First-principles data

tetragonal Mg2PdGa8 (P4/mmm) by r2SCAN meta-GGA => CIELAB lightness L* 92, CIE 1976 a* coordinate -1, CIELAB b* 1, C* 2
cubic MgRh4Se8 (F-43m) by r2SCAN meta-GGA => CIELAB lightness L* 71, CIE 1976 a* coordinate -1, CIELAB b* -1, C* 2
rhombohedral La2IrAu (R-3m) by r2SCAN meta-GGA => CIELAB lightness L* 74, CIE 1976 a* coordinate 11, CIELAB b* 12, C* 16
orthorhombic ScAu7Zn5 (Imm2) by r2SCAN meta-GGA => CIELAB lightness L* 85, CIE 1976 a* coordinate 1, CIELAB b* 4, C* 5
hexagonal LaPt4In4 (P63/mmc) by r2SCAN meta-GGA => CIELAB lightness L* 76, CIE 1976 a* coordinate 1, CIELAB b* 3, C* 3
hexagonal ScPdSn (P-62m) by r2SCAN meta-GGA => CIELAB lightness L* 77, CIE 1976 a* coordinate -4, CIELAB b* 2, C* 4
tetragonal Rb3Cu2F6 (I4/mmm) by r2SCAN+U => CIELAB lightness L* 22, CIE 1976 a* coordinate -3, CIELAB b* -4, C* 5
hexagonal Sr2Ir12Si7 (P-6) by r2SCAN meta-GGA => CIELAB lightness L* 77, CIE 1976 a* coordinate 0.00, CIELAB b* 2, C* 2
rhombohedral LaScSb2 (R-3m) by r2SCAN+rVV10 => CIELAB lightness L* 70, CIE 1976 a* coordinate 2, CIELAB b* -1, C* 2
orthorhombic Ca2In3Sn3 (Pmmm) by r2SCAN meta-GGA => CIELAB lightness L* 91, CIE 1976 a* coordinate 1, CIELAB b* 1, C* 1
Ta3Rh3Pd2 (Pmmm) by r2SCAN meta-GGA => CIELAB lightness L* 83, CIE 1976 a* coordinate -1, CIELAB b* 3, C* 3
monoclinic CaRhIrP2 (C2/m) by r2SCAN meta-GGA => CIELAB lightness L* 70, CIE 1976 a* coordinate 0.00, CIELAB b* -3, C* 3
orthorhombic AgAu10Ga2 (Fmmm) by r2SCAN meta-GGA => CIELAB lightness L* 87, CIE 1976 a* coordinate 1, CIELAB b* 10, C* 10
tetragonal LaRuPtGa2 (P4/nmm) by r2SCAN meta-GGA => CIELAB lightness L* 80, CIE 1976 a* coordinate -3, CIELAB b* 8, C* 9
monoclinic ZrTa3N6 (P21/m) by r2SCAN meta-GGA => CIELAB lightness L* 63, CIE 1976 a* coordinate -1, CIELAB b* -7, C* 7
monoclinic Sc2Pt2GaAl3 (Cm) by r2SCAN meta-GGA => CIELAB lightness L* 78, CIE 1976 a* coordinate 0.00, CIELAB b* 6, C* 6